Computed values

crystal, space group, method, remark, bulk over shear modulus, longitudinal sound speed [km/s], transverse sound speed [km/s], mean sound speed [km/s], Debye temperature [K], minimum lattice thermal conductivity [W/(m K)], expt.
gadolinium pyrogermanate (Gd2Ge2O7), P4_12_12, r²SCAN, -, 2.63, 5.80, 2.91, 3.27, 408, 1.1, -
Ag3Ca4Mg, P4/mmm, r²SCAN, "metallic, and in good metals electrons carry most of the heat", 2.87, 3.59, 1.75, 1.97, 197, 0.45, -
Ca3Ga9Ru2, Immm, r²SCAN, "metallic, and in good metals electrons carry most of the heat", 1.64, 4.92, 2.85, 3.16, 359, 0.86, -
CuMg4O5, C2/m, r²SCAN, -, 1.43, 8.50, 5.12, 5.66, 799, 2.3, -
MnS4Ta, P2/m, r²SCAN+rVV10, "metallic, and in good metals electrons carry most of the heat", 1.83, 3.51, 1.97, 2.20, 241, 0.56, -
MgNi4O8, R-3m, r²SCAN+U, -, 1.61, 6.74, 3.93, 4.36, 595, 1.7, -
cobalt digermanide (CoGe2), C2/m, r²SCAN, "metallic, and in good metals electrons carry most of the heat", 2.12, 5.32, 2.86, 3.19, 392, 1.0, -
CaMgP2Sr, Cmc2_1, r²SCAN+rVV10, -, 1.47, 5.76, 3.44, 3.81, 390, 0.83, -
Ba4PtAg2, C2/m, r²SCAN, "metallic, and in good metals electrons carry most of the heat", 1.93, 2.47, 1.37, 1.52, 133, 0.25, -
chromium(III) fluoride (CrF3), Fd-3m, r²SCAN+U, -, 1.46, 6.61, 3.96, 4.38, 512, 1.2, -
C6H5NO5S, P-1, r²SCAN+rVV10, -, 2.04, 4.41, 2.40, 2.68, 371, 1.1, -
Cu3GaMg2, P6_3/mmc, r²SCAN, "metallic, and in good metals electrons carry most of the heat", 1.67, 5.53, 3.19, 3.54, 433, 1.1, -
vanadium dioxide (VO2), Pnma, r²SCAN+U, -, 0.63, 4.00, 2.86, 3.09, 372, 0.88, VO2 (P21/c): Debye temperature = 750 K
MnPd2Sc, Fm-3m, r²SCAN, "metallic, and in good metals electrons carry most of the heat", 4.14, 4.62, 1.98, 2.23, 262, 0.74, -
C36 MgNi2, P63/mmc, r²SCAN, "metallic, and in good metals electrons carry most of the heat", 2.02, 6.10, 3.33, 3.72, 473, 1.3, -
Sr2ZnP2, Cmc21, r²SCAN+rVV10, -, 1.77, 4.77, 2.71, 3.01, 307, 0.66, -
PW3, I-42m, r²SCAN, "metallic, and in good metals electrons carry most of the heat", 2.68, 5.27, 2.63, 2.95, 360, 0.98, -
Ni3RhSc2, R-3m, r²SCAN, "metallic, and in good metals electrons carry most of the heat", 2.67, 5.83, 2.92, 3.27, 403, 1.1, -
Y2VIr4Si3, P-4m2, r²SCAN, "metallic, and in good metals electrons carry most of the heat", 2.65, 5.14, 2.58, 2.89, 336, 0.87, -
InS6Se2Ti5, C2/m, r²SCAN, -, 1.59, 5.20, 3.04, 3.37, 374, 0.87, -
BaIn5Ni2, Immm, r²SCAN, "metallic, and in good metals electrons carry most of the heat", 1.70, 3.83, 2.20, 2.44, 256, 0.57, -
InS6Ta3, P6_3/mcm, r²SCAN, "metallic, and in good metals electrons carry most of the heat", 1.34, 3.43, 2.10, 2.31, 242, 0.52, -
Cr4GaNiS8, F-43m, r²SCAN, -, 1.89, 6.26, 3.49, 3.88, 447, 1.1, -
Pd5Sn7, I4mm, r²SCAN, "metallic, and in good metals electrons carry most of the heat", 2.98, 3.97, 1.91, 2.15, 232, 0.57, -